Computed values

With DFT (PBE), we obtain for hexagonal MnPtGa in P63/mmc a unit cell volume of 90.54 Å³, a number of atoms in the cell of 6 and a volume per atom of 15.09 Å³.
Calculations on monoclinic InSi2P in P2_1/m with r2SCAN+rVV10 yield a unit cell volume (Z = 4) of 360.6 Å³.
With r2SCANh, we obtain for rhombohedral Li3P7 in R3m a unit cell volume (hexagonal axes, Z = 3) of 624.9 Å³.
Calculations on YMgZr in Pmmn with DFT (r2SCAN) yield a unit cell volume (6 atoms) of 158.5 Å³.